Simulation summary

At the r2SCAN+rVV10 level, amorphous Zn46In26Hf15Ga13 oxide (remark: a learned potential made the glass) shows a lattice vibrational entropy at 300 K of 2.69 k_B per atom and a zero-point vibrational energy (ZPVE) of 61.1 meV/atom.

According to r2SCAN+rVV10, amorphous hafnium silicon oxynitride (Hf$_{0.65}$Si$_{0.35}$O$_{0.8}$N$_{0.8}$) (remark: a learned potential made the glass) has a lattice vibrational entropy at 300 K of 2.12 k_B per atom and a zero-point vibrational energy (ZPVE) of 82.0 meV/atom.

At the DFT (r2SCAN) level, amorphous Fe78B13Cr9 (remark: a learned potential made the glass) shows a lattice vibrational entropy at 300 K of 3.25 k_B per atom and a zero-point vibrational energy (ZPVE) of 43.7 meV/atom.

According to DFT (r2SCAN), amorphous Co$_{0.77}$Y$_{0.23}$ (remark: a learned potential made the glass) has a lattice vibrational entropy at 300 K of 4.14 k_B per atom and a zero-point vibrational energy (ZPVE) of 30.4 meV/atom.